Calculated properties

Pt7Ag4 (space group C2/m, No. 12) | EAM (force field) (remark: without LO-TO splitting) | highest zone-center phonon frequency: 200 cm-1